{"formula": "Li4PtHfO6", "sg": "C2, monoclinic", "xc": "DFT (r2SCAN)", "cohesive energy with spin-orbit coupling [eV/atom]": 5.11}
{"formula": "BaBPO5", "sg": "P3221", "xc": "DFT (r2SCAN)", "remark": "without LO-TO splitting", "highest zone-center phonon frequency [cm-1]": 1193}
{"formula": "Mg7Sb", "sg": "Fm-3m", "xc": "DFT (r2SCAN)", "mean Bader charge (Sb) [e]": -2.71}
{"formula": "Y6SnGe2Te3", "sg": "C2/m, monoclinic", "xc": "r2SCAN+rVV10", "electrons per atom (filled shells, Ge 4s)": 1.4, "band centre from the Fermi level (filled shells, Ge 4s) [eV]": -7.87, "electrons per atom (filled shells, Ge 4p)": 3.3, "band centre from the Fermi level (filled shells, Ge 4p) [eV]": -1.43, "electrons per atom (filled shells, Te 5s)": 1.7, "band centre from the Fermi level (filled shells, Te 5s) [eV]": -11.86}
{"formula": "CoPt2Ni", "sg": "C2/m", "xc": "hybrid DFT (HSE06)", "volume [Å³/atom]": 14}
{"formula": "NaInGe2O6", "sg": "C2/c, monoclinic", "case": "(1 1 0) surface plane, O termination above InO, from the bulk band edges", "xc": "DFT (r2SCAN)", "surface ionization energy [eV]": 7.7}
{"formula": "ordered CuGaSe1.5S0.5", "sg": "C2, monoclinic", "case": "promethium-for-copper substitution (PmCu), under the most favorable growth conditions for the defect", "xc": "r2SCAN with HSE06 band edges", "remark": "further charges may be stable", "formation energy with Fermi level at valence band top (charge +2) [eV]": 1.22, "formation energy with Fermi level at valence band top (charge +1) [eV]": 2.56, "formation energy with Fermi level at valence band top (charge 0) [eV]": 3.76}
{"formula": "YZn3N3", "sg": "P6_3/mmc, hexagonal", "case": "oxygen-for-nitrogen substitution (ON), 4f site (1/3, 2/3, 0.08), chemical potentials fixed by the decomposition products", "xc": "r2SCAN with HSE06 band edges", "formation energy with Fermi level at valence band top (charge 0) [eV]": 1.53}